Simulation summary

Sc3Co2Al9 in Immm, double counting: fixed, bands: r2scan, kelvin: 600 by r²SCAN+DMFT at 600 K with a fixed double counting, paramagnetic → energy gap from paramagnetic DMFT 0.0 eV, ratio of the DMFT effective mass to the band mass 1.16, DMFT Sommerfeld coefficient per mole of formula units 11.3 mJ/(mol K²), local magnetic moment at long times in dynamical mean-field theory 0.10 μB, DMFT instantaneous local magnetic moment 1.336 μB
Sr8Mg2Ag in C2/m by r2SCAN → EFG tensor eigenvalue Vzz for Mg -0.48 ×10²¹ V/m², quadrupole asymmetry parameter for magnesium 0.33, magnitude of the Mg quadrupole coupling constant 2.30 MHz, highest Mg NQR frequency 0.676 MHz, EFG tensor eigenvalue Vzz for Ag 3.87 ×10²¹ V/m², quadrupole asymmetry parameter for silver 0.65